Computed values

| crystal | space group | theory | result |
|---|---|---|---|
| lithium tin telluride (Li2SnTe3) | No. 44 | vdW-DF-C09 | unit cell volume 388.1 Å³; number of atoms in the cell 12 |
| MoNi2Cu intermetallic | No. 47 | r²SCAN | unit cell volume (Z = 3) 143.8 Å³; volume per atom 11.98 Å³ |
| gold indium selenide (AuInSe2) | No. 42 | r²SCAN | volume of the conventional unit cell (32 atoms) 925.7 Å³ |
| B6Se | No. 166 | r²SCAN | volume of the conventional unit cell (hexagonal axes, Z = 6) 399.0 Å³ |